We ran r2SCAN on K<sub>2</sub>(H<sub>6</sub>TeO<sub>6</sub>)(NO<sub>3</sub>)<sub>2</sub>·2H<sub>2</sub>O (P2<sub>1</sub>/c, monoclinic) and found that its elastic constant (C11) is 28.9 GPa, its elastic constant (C12) is 14.7 GPa, its elastic constant (C13) is 18.1 GPa, its elastic constant (C22) is 66.9 GPa, its elastic constant (C23) is 17.1 GPa and its elastic constant (C33) is 32.9 GPa.

We ran r2SCAN on SrGa<sub>2</sub>Ge<sub>2</sub>O<sub>8</sub> (P2<sub>1</sub>/c, monoclinic) and found that its elastic constant (C44) is 42.3 GPa, its elastic constant (C55) is 23.7 GPa, its elastic constant (C66) is 34.3 GPa, its elastic constant (C15) is -2.3 GPa, its elastic constant (C25) is -1.6 GPa and its elastic constant (C35) is 1.4 GPa.

We ran r2SCAN on LiGaCl4 (P21/c) and found that its elastic constant (C44) is 6.2 GPa, its elastic constant (C55) is 8.0 GPa, its elastic constant (C66) is 5.3 GPa, its elastic constant (C15) is 2.0 GPa, its elastic constant (C25) is -0.9 GPa and its elastic constant (C35) is -0.1 GPa.

We ran r2SCAN on farringtonite Mg<sub>3</sub>(PO<sub>4</sub>)<sub>2</sub> (P2<sub>1</sub>/c, monoclinic) and found that its elastic constant (C11) is 208 GPa, its elastic constant (C12) is 59.7 GPa, its elastic constant (C13) is 65.4 GPa, its elastic constant (C22) is 139 GPa, its elastic constant (C23) is 33.1 GPa and its elastic constant (C33) is 121 GPa.

When Cu<sub>3</sub>(AsO<sub>4</sub>)<sub>2</sub> (P-1, triclinic) is calculated with r2SCAN, the elastic constant (C24) is 12.9 GPa, the elastic constant (C25) is 17.1 GPa, the elastic constant (C26) is -38.3 GPa, the elastic constant (C34) is 28.8 GPa, the elastic constant (C35) is 30.7 GPa and the elastic constant (C36) is -12.2 GPa.

When GaAlO<sub>3</sub> (Pna2<sub>1</sub>, orthorhombic) is calculated with r2SCAN, the elastic constant (C44) is 95.4 GPa, the elastic constant (C55) is 78.9 GPa and the elastic constant (C66) is 118 GPa.

We ran r2SCAN on Sr<sub>3</sub>In<sub>2</sub>Ge (Cmcm, orthorhombic) and found that its elastic constant (C11) is 52.3 GPa, its elastic constant (C12) is 18.6 GPa, its elastic constant (C13) is 21.4 GPa, its elastic constant (C22) is 61.8 GPa, its elastic constant (C23) is 16.4 GPa and its elastic constant (C33) is 72.9 GPa.

We ran r2SCAN on MoPd<sub>5</sub>Ag<sub>2</sub> (I4/mmm, tetragonal) and found that its elastic constant (C11) is 234 GPa, its elastic constant (C12) is 136 GPa, its elastic constant (C13) is 136 GPa, its elastic constant (C33) is 214 GPa, its elastic constant (C44) is 74.5 GPa and its elastic constant (C66) is 94.4 GPa.

We ran r2SCAN on TaV<sub>6</sub>Mo<sub>2</sub> (C2/m, monoclinic) and found that its elastic constant (C11) is 288 GPa, its elastic constant (C12) is 128 GPa, its elastic constant (C13) is 164 GPa, its elastic constant (C22) is 313 GPa, its elastic constant (C23) is 142 GPa and its elastic constant (C33) is 305 GPa.

When GePS (Pnna, orthorhombic) is calculated with r2SCAN+rVV10, the elastic constant (C44) is 10.9 GPa, the elastic constant (C55) is 14.5 GPa and the elastic constant (C66) is 58.2 GPa.

When Sc<sub>2</sub>Mo<sub>3</sub>Si<sub>4</sub> (Pnma, orthorhombic) is calculated with r2SCAN, the elastic constant (C11) is 341 GPa, the elastic constant (C12) is 84.1 GPa, the elastic constant (C13) is 106 GPa, the elastic constant (C22) is 337 GPa, the elastic constant (C23) is 123 GPa and the elastic constant (C33) is 299 GPa.

We ran r2SCAN on P<sub>4</sub>ON<sub>6</sub> (Pnnm, orthorhombic) and found that its elastic constant (C44) is 68.2 GPa, its elastic constant (C55) is 68.8 GPa and its elastic constant (C66) is 100 GPa.

When Hf<sub>2</sub>MnIr (Fm-3m, cubic) is calculated with r2SCAN, the elastic constant (C11) is 382 GPa, the elastic constant (C12) is 114 GPa and the elastic constant (C44) is 87.1 GPa.

We ran r2SCAN on Pr<sub>5</sub>Ni<sub>6</sub>In<sub>11</sub> (Cmmm, orthorhombic) and found that its elastic constant (C11) is 134 GPa, its elastic constant (C12) is 52.6 GPa, its elastic constant (C13) is 57.8 GPa, its elastic constant (C22) is 137 GPa, its elastic constant (C23) is 57.7 GPa and its elastic constant (C33) is 143 GPa.

When Ca<sub>4</sub>Ga<sub>3</sub>Si (Pmm2, orthorhombic) is calculated with r2SCAN, the elastic constant (C44) is 27.0 GPa, the elastic constant (C55) is 34.3 GPa and the elastic constant (C66) is 40.4 GPa.

We ran r2SCAN+rVV10 on La<sub>6</sub>P<sub>2</sub>Te<sub>3</sub>S (C2/m, monoclinic) and found that its elastic constant (C46) is -11.5 GPa.